Calculated properties

PBE gives rock-salt lanthanum monosulfide a unit cell volume of 203.1 Å³ and a number of formula units Z of 4.

r²SCAN predicts that CuAl2-type NiTa2 has a cell volume of 185.4 Å³ and a number of formula units Z of 4.

PBEsol predicts that hafnium iron antimonide (HfFeSb) [P6_3mc] has a cell volume (Z = 2) of 104.6 Å³.

rev-vdW-DF2 gives YAsTe [P4/nmm] a conventional cell volume of 149.0 Å³ and a number of atoms in the cell of 6.